DFT results

r2SCAN+rVV10 shifted to the HSE06 gap run on Cs2Sc2HfS6 (space group #12) finished: refractive index at 589 nm (perpendicular to the ab plane) = 2.30, refractive index at 589 nm (along a) = 2.51, refractive index at 589 nm (along b) = 2.51
r2SCAN+rVV10 run on Tl3ZrSb3S8 (space group #166) finished: bulk modulus = 44 GPa
r2SCAN+rVV10 run on (C6H6O2)(C10H2N4) (space group P-1) finished: elastic constant (C44) = 2.6 GPa, elastic constant (C55) = 4.6 GPa, elastic constant (C66) = 12.0 GPa, elastic constant (C14) = 3.0 GPa, elastic constant (C15) = 0.7 GPa, elastic constant (C16) = 10.6 GPa
strained cells' levels (r2SCAN, without spin-orbit coupling) run on BaCeAs2 (space group Fd-3m), temperature: 600, bands: hse06, carriers: holes, doping: 19 finished: holes' deformation potential = 1.6 eV
DFT (r2SCAN) run on EuRu4Sb12 (space group #204) finished: magnetisation = 0.18 T, spin polarisation at Fermi level = 28 % [measured: saturation moment per atom 0.429 μB (filled skutterudite, single crystal, printed per Eu)]
r2SCAN+rVV10 run on Sn4AsTeSe2 (space group #10) finished: states at the Fermi level per eV per atom of its element (Se 4p) = 0.29
r2SCAN+rVV10 shifted to the HSE06 gap run on K2Pb2Te2S (space group #12) finished: refractive index at 589 nm (at 19° from c) = 3.03, refractive index at 589 nm (at 46° from a) = 4.10, refractive index at 589 nm (along b) = 4.24
DFT (r2SCAN) run on ScIrSi2 (space group #62) finished: absorption of a small sphere in water (400 to 700 nm) = 8.5 μm²/μm³, absorption of a small sphere in water (700 to 1350 nm) = 3.7 μm²/μm³
r2SCAN+SOC run on D022 TaAl3 (space group I4/mmm), electrons (remark: The undoped crystal's own electrons and holes change the coefficient by 10 μV/K or more up to 10²¹ per cm³ at 300 K, up to 10²¹ at 600 K and up to 10²¹ at 900 K, and the second set's often at heavier doping and lower temperature too. Those values hang on the overlap, and on giving electrons and holes the same relaxation time. HSE06 gives these bands no gap) finished: Seebeck coefficient at 900 K (doping 1e+18 per cm³) = -7 μV/K, Seebeck coefficient at 900 K (doping 1e+19 per cm³) = -7 μV/K, Seebeck coefficient at 900 K (doping 1e+20 per cm³) = -12 μV/K, Seebeck coefficient at 900 K (doping 1e+21 per cm³) = -50 μV/K
DFT (r2SCAN) run on Y2Ni4ZnSi3(112) slab (space group #115), spin polarization neglected finished: surface energy = 1.58 J/m²
DFT (PBEsol) run on Y4Ag4Se3STe4 (space group Pm), +3.6% shear strain between [001] and [010] (remark: doubtful) finished: mean electron mass = 0.59 electron masses
DFT (r2SCAN) run on Ni2CoAgIn2 (space group #38) finished: energy of formation = 0.10 eV per atom
DFT (r2SCAN) run on CrFeAs (space group P-62m) finished: shear modulus = 55 GPa, Young's modulus = 134 GPa
DFT (r2SCAN) run on GaVO4 (space group Pnc2) finished: electrons per atom (filled shells, O 2p) = 4.8, band centre from the valence band top (filled shells, O 2p) = -2.63 eV
r2SCAN+rVV10 run on RbTl5Cl6 (space group #12) finished: elastic constant (C46) = 9.9 GPa
DFT (r2SCAN) run on NiPd5 (space group #123) finished: nearest neighbours (Ni–Pd) = 2.57 Å, nearest neighbours (Pd–Pd) = 2.75 Å
PET-OMat-S (machine-learned potential) run on MoAlB4 (space group #191), -0.8% uniaxial deformation along [1-100] finished: lowest optical phonon at the zone centre (negative if imaginary) = 147.7 cm⁻¹
r2SCAN+U+rVV10 run on MnFe3In2O9 (space group #63) finished: net moment = 0.07 μB per atom
DFT (r2SCAN) run on NaAgF5 (space group C2/c) finished: interband ε2 (3 eV) = 2.0, interband ε2 (5 eV) = 1.5
r2SCAN+U+rVV10 run on CdI2-type vanadium(II) iodide, for T = 600 K finished: median speed (heat carriers along the worst direction) = 0.76 km/s, median lifetime (heat carriers along the worst direction) = 11 ps
r2SCAN+rVV10 run on CsTlTe2 (space group #140) finished: mean Bader basin volume (Cs) = 35.9 Å³, mean Bader basin volume (Tl) = 28.5 Å³, mean Bader basin volume (Te) = 46.7 Å³
r2SCAN+U run on SrAmVO4 (space group #107) finished: interband ε2 (0.5 eV) = 29, interband ε2 (0.75 eV) = 9.0, interband ε2 (1 eV) = 6.5, interband ε2 (1.25 eV) = 2.7, interband ε2 (1.5 eV) = 1.1, interband ε2 (2 eV) = 0.20
DFT (r2SCAN) run on MgAs2O6 (space group #162), -0.8% uniaxial deformation along [11-20] (remark: without LO-TO splitting) finished: top optical phonon = 757 cm⁻¹
DFT (r2SCAN) run on Sc3RhIn3Si2 (space group #189) finished: electrons per atom (filled shells, Sc 3d) = 1.9, band centre from the Fermi level (filled shells, Sc 3d) = -2.18 eV, electrons per atom (filled shells, Rh 4d) = 8.4, band centre from the Fermi level (filled shells, Rh 4d) = -2.82 eV, electrons per atom (filled shells, In 5s) = 1.0, band centre from the Fermi level (filled shells, In 5s) = -6.92 eV